First-principles data

1. wurtzite InAs [P63mc, No. 186], O_{As} defect: DD-RSH-CAM transition level above valence band (+1/0) 0.56 eV, transition level below conduction band (+1/0) 0.00 eV
2. orthorhombic ScSbTe3 [Pnma, No. 62]: r²SCAN+rVV10 shifted to the HSE06 gap refractive index at long wavelengths 3.61, electronic permittivity 13.0, refractive index at 589 nm 4.82, birefringence at long wavelengths 0.181, birefringence at 589 nm 1.027, onset of direct absorption at 1 per μm 1.33 eV
3. cubic SnIrCoMn [F-43m, No. 216]: r2SCAN sizes of spin moments (with spin-orbit coupling, Mn) 3.67 μB, sizes of spin moments (with spin-orbit coupling, Co) 1.48 μB, sizes of spin moments (with spin-orbit coupling, Ir) 0.18 μB, net spin moment (with spin-orbit coupling) 5.11 μB per formula unit
4. orthorhombic AlZnON [Pmc21, No. 26]: r2SCAN shear modulus 72.6 GPa, Young's modulus 190 GPa, Poisson ratio 0.31, density 4.58 g/cm³, hydrostatic bulk modulus 162 GPa, universal anisotropy index 0.31
5. orthorhombic Ru6TiSi5 [Cmmm, No. 65]: r2SCAN states at the Fermi level per eV per atom of its element (Ti 3d) 0.19, states at the Fermi level per eV per atom of its element (Ru 4d) 0.072, states at the Fermi level per eV per atom of its element (Si 3p) 0.038
6. cubic BiGaNb6 [Pm-3, No. 200]: MACE-MPA-0 (machine-learned potential) (remark: without LO-TO splitting) top optical phonon 209 cm-1
7. Ni2ZnAs [P21/c]: r2SCAN nearest neighbours (Ni–As) 2.28 Å, nearest neighbours (Ni–Zn) 2.41 Å
8. monoclinic AlTaP2O12S [Cc, No. 9]: r2SCAN strongest infrared line 873 cm-1, strongest infrared line's intensity 2830 km/mol, total infrared intensity 19385 km/mol, highest polar longitudinal frequency 1362 cm-1
9. monoclinic VS3 [P21/m, No. 11]: r²SCAN+D4 density 3.41 g/cm³, energy above competing phases 27 meV/atom
10. tetragonal W4Ta3GeSi13 [I4mm, No. 107]: r²SCAN+rVV10, with independent particles film's extinction coefficient k at 365 nm 2.40, film's refractive index n at 365 nm 4.00
11. Sr3CaSe8 [P2], +1.6% uniaxial strain along [001]: PBEsol energy relative to the unstrained cell 0.529 meV/atom, uniaxial stress, positive in tension 0.388 GPa
12. cubic AlPa3 [Pm-3m, No. 221]: r2SCAN (remark: the crystal is unstable) energy given off on taking up solid Al 0.52 eV per Al atom
13. tetragonal Al2GaSc9 [P4/mmm, No. 123]: r2SCAN states at the Fermi level 0.72 per eV per atom
14. hexagonal Al3Ga3La2 [P-6m2, No. 187]: r2SCAN volume 21.9 Å³/atom
15. trigonal B4Al2PSb5 [P3m1, No. 156]: r2SCAN lowest optical phonon at the zone centre (negative if imaginary) 40.53 cm⁻¹
16. La3Co2Ge4 [C2/m], (010) surface, 6.2 Å film: HSE06 work function 3.31 eV
17. orthorhombic Ru6V5As [Immm, No. 71]: r2SCAN shear modulus 109 GPa, Young's modulus 286 GPa, Poisson ratio 0.31, density 9.63 g/cm³, hydrostatic bulk modulus 254 GPa, universal anisotropy index 0.36
18. LiNbIrIn [F-43m]: PBEsol (remark: doubtful) mean electronic relative permittivity 25.03, mean lattice thermal conductivity at 300 K 11.00 W/(m K), mean lattice thermal conductivity at 300 K with a single isotope of each element 11.04 W/(m K), long-wavelength refractive index (mean over directions) 5.003
19. cubic ZnBa2TeO6 [Fm-3m, No. 225]: r2SCAN energy above hull 0.0 meV/atom, cohesive energy 4.69 eV/atom, density 6.92 g/cm³, formation energy with spin-orbit coupling -2.201 eV/atom
20. tetragonal PdNi2Ti3 [P4/mmm, No. 123]: r2SCAN mean interband ε2 from 800 to 2500 nm 48
21. orthorhombic CdMg3O4 [Cmmm, No. 65]: r2SCAN elastic constant (C44) 107 GPa, elastic constant (C55) 81.5 GPa, elastic constant (C66) 110 GPa
22. tetragonal AuZr2ScN [P4/mmm, No. 123]: r2SCAN mean Bader basin volume (Sc) 10.8 Å³, mean Bader basin volume (Zr) 14.7 Å³, mean Bader basin volume (Au) 33.5 Å³, mean Bader basin volume (N) 12.5 Å³
23. trigonal RuCu2Ba3O9 [P-3m1, No. 164]: r2SCAN (remark: metallic, and in good metals electrons carry most of the heat) bulk over shear modulus 2.44, longitudinal sound speed 5.32 km/s, transverse sound speed 2.74 km/s, mean sound speed 3.06 km/s, Debye temperature 391 K, minimum lattice thermal conductivity 1.1 W/(m K)
24. BiAsO3 [P21/c]: r2SCAN electronic permittivity 5.03
25. Ta6FeSn2 [P-62m]: r2SCAN calculated band gap with spin-orbit coupling 0.00 eV
26. Im-3m Fe(110) on F-43m CdS(110): r²SCAN+rVV10 shortest distance across 2.32 Å, interface dipole 0.404 eV
27. tetragonal W2VGeSi5 [I4mm, No. 107]: optPBE-vdW density of states within about 0.4 eV of the Fermi level 0.265 states/eV per atom
28. MnGe3Te4 [R3m]: r²SCAN+rVV10 net moment 0.00 μB/atom
29. tetragonal Bi2Y2CaTe3 [P4/nmm, No. 129]: r²SCAN+rVV10 net moment 0.00 μB/atom
30. PtSi3P2 [P1], Ge on P's site, site 1a at 0.44 0.68 0.33: r²SCAN with HSE06 band edges transition level above valence band (0/-1) 0.01 eV, transition level below conduction band (0/-1) 1.00 eV
31. NaP15 [P-1], As on P's site, site 2i at 0.11 0.91 0.35, in the growth that favours it most: r²SCAN+rVV10 with HSE06 band edges formation energy with Fermi level at valence band top (charge +2) 0.59 eV, formation energy with Fermi level at valence band top (charge +1) 0.11 eV, formation energy with Fermi level at valence band top (charge 0) 0.04 eV
32. BaBeSiO4 [Cm]: r2SCAN electron mass (at 11° from c) 0.46 m_e, electron mass (across that direction) 0.56 m_e